Calculated properties

compound	symmetry	system	method	remark	result
tetragonal Sc3In2Al	P4/mmm	-	r2SCAN meta-GGA	doubtful	free-carrier plasma energy in the c direction 3.265 eV
orthorhombic Hf2CoN	Cmcm	uniaxial strain ε = -0.8% along [010]	PET-MAD-S 1.6 (machine-learned potential)	-	strain energy 0.719 meV atom⁻¹; applied uniaxial stress (σ > 0 for tension) -2.102 GPa
triclinic AgPuH2Cl8	P-1	-	r2SCAN+rVV10	-	magnetization 0.12 T
LiI	P-3m1	+1% uniaxial strain along [1-100]	rVV10	-	softest optical mode frequency at q = 0 (negative if unstable) 45.13 cm⁻¹
monoclinic Zn2WO4	C2/c	W_i	DD-RSH-CAM	-	transition level ε(3+/2+) measured from the VBM 0.34 eV; transition level ε(3+/2+) measured down from the CBM 1.78 eV
hexagonal boron nitride (0001)/M'-GdTaO4 (010) junction	-	-	r2SCAN+rVV10 with HSE06 band edges	4f levels left out	valence band step from GdTaO4 to BN 1.67 eV; conduction band step from GdTaO4 to BN 1.59 eV
body-centered tetragonal indium (101) deposited on rhombohedral MgPSe3 (0001)	-	-	r2SCAN+rVV10	-	shortest interatomic distance across the interface 3.58 Å; potential step due to the interface dipole -0.0839 eV
orthorhombic Sc3TaO7	Cmcm	-	r2SCAN meta-GGA	-	energy offset between the first and second valence bands 0.08 eV
tetragonal NbTiGe	I4/mmm	-	HSE06 hybrid DFT	-	bulk modulus 172 GPa
hexagonal Ti2GaC (0001) deposited on cubic aluminum phosphide (110)	-	-	r2SCAN+rVV10	-	shortest interatomic distance across the interface 2.50 Å; potential step due to the interface dipole 0.33 eV
orthorhombic La6Fe2In	Immm	-	r2SCAN meta-GGA	-	mean atomic volume 30.6 A^3/atom
tetragonal Sr2Pt4CuAl3	P-4m2	Ni_Cu, sublattice concentration 1/4	MACE-MPA-0 (machine-learned potential)	-	substitutional energy 0.25 eV
Sr2Al3Ge	Pmm2	-	r2SCAN meta-GGA	-	formation energy per atom -0.43 eV atom⁻¹
SiGe covered by a-HfSiO4	-	-	r2SCAN with hybrid band edges	a learned potential made the glass; this method failed its lab check	electron injection barrier 2.623 eV; hole injection barrier 4.057 eV
monoclinic NaCr3O8	C2/m	-	r2SCAN+U	-	G 31 GPa; Young's modulus 75 GPa
monoclinic Sc2RhSi2	C2/m	-	r2SCAN meta-GGA	-	formation energy per atom -1.04 eV atom⁻¹
trigonal CuScS2 (11-20) deposited on titanium dioxide (110) [P4_2/mnm]	-	-	r2SCAN+rVV10	-	work of separation W_sep 1.14 J/m2; shortest interatomic distance across the interface 2.06 Å; potential step due to the interface dipole -0.01 eV
LaCuZr2N4	Cmcm	-	r2SCAN meta-GGA	-	G 116 GPa; Young's modulus 290 GPa; Poisson ratio 0.26; D_calc 7.09 g cm⁻³; K 197 GPa; A^U 0.20
SrGeN	P4/nmm	-	r2SCAN meta-GGA	-	Vzz(Sr) 2.56 ×10²¹ V/m²; Sr-site field-gradient asymmetry parameter 0.00; size of the Sr NMR quadrupolar coupling CQ 18.9 MHz; highest Sr NQR frequency 3.14 MHz; Vzz(Ge) -19.4 ×10²¹ V/m²; Ge-site field-gradient asymmetry parameter 0.00
rhombohedral La2PTe	R3m	-	r2SCAN+rVV10	-	imaginary part of the interband dielectric function at 0.5 eV 0.01; imaginary part of the interband dielectric function at 0.75 eV 0.83; imaginary part of the interband dielectric function at 1 eV 5.1; imaginary part of the interband dielectric function at 1.25 eV 15; imaginary part of the interband dielectric function at 1.5 eV 5.5; imaginary part of the interband dielectric function at 2 eV 3.8
Ba2Pt4CuGe3	P-4m2	-	r2SCAN meta-GGA	-	D_calc 10.8 g cm⁻³
CdZnO2	Pc	-	r2SCAN meta-GGA	-	formation energy per atom -1.34 eV atom⁻¹
Dy4Co3Ga16	P4/mmm	-	r2SCAN meta-GGA	-	average atomic basin volume of dysprosium from Bader analysis 16.1 Å3; average atomic basin volume of cobalt from Bader analysis 14.2 Å3; average atomic basin volume of gallium from Bader analysis 17.7 Å3
orthorhombic SrCa2Al4	Immm	-	r2SCAN meta-GGA	-	real part of the dielectric constant at a wavelength of 633 nm -9.1; ε2 at 633 nm 19